DFT results

When Na₂CaTeBr₂ in I4/mmm is calculated with r2SCAN+rVV10, the net magnetic moment is 0.00 μB/formula unit.
We ran DFT (PBEsol) on Nb₂TiVO₈ in Cm (remark: another spin order may be lower) and found that its net magnetic moment is 2.32 μB/formula unit.
We ran DFT (r2SCAN) on AgBiF₄ in I4₁/amd and found that its magnetic moment is 0.00 μB/formula unit.
We ran SOGGA on manganese(III) chloride in R3̄ and found that its magnetic moment is 4.0 μB per formula unit.
When Fe₃CoPdNi in Pm is calculated with DFT (r2SCAN) (remark: another spin order may be lower), the net magnetic moment is 11.29 μB/formula unit.
When Sr₂CaPd₂ in R3̄ is calculated with DFT (r2SCAN), the net magnetic moment is 0.00 μB/formula unit.
We ran DFT (r2SCAN) on barium cuprate in P4/nmm (remark: doubtful; another spin order may be lower) and found that its net magnetic moment is 1.00 μB per formula unit.
When IrCrO4 in Cmmm is calculated with SCAN (remark: not the ground state), the total magnetic moment is 0.00 μB/formula unit.
When CsPd2H4 in P4/mmm is calculated with DFT (r2SCAN), the total spin moment per formula unit is 0.00 μB.
When L12 zirconium trialuminide is calculated with DFT (r2SCAN), the total spin moment per formula unit is 0.00 μB.
We ran r2SCAN+U on Zn₄MnO₅ in P3m1 and found that its total magnetic moment is 0.00 μB/formula unit.
When silver zinc tin sulfide in Pm is calculated with r2SCAN+rVV10, the total spin moment per formula unit is 0.00 μB.
We ran DFT (r2SCAN) on BaAgScTe₃ in Cmcm and found that its net magnetic moment is 0.00 μB per formula unit.
When Ca₅Si₂As₂ in Cmce is calculated with r2SCAN+rVV10, the net magnetic moment per formula unit is 0.00 μB.
When GdYSb₂ in R3̄m is calculated with DFT (PBE) (remark: another spin order may be lower), the total spin moment is 6.96 μB/formula unit.
We ran DFT (r2SCAN) on UMn₄B₄ in Immm and found that its magnetic moment is 6.29 μB/formula unit.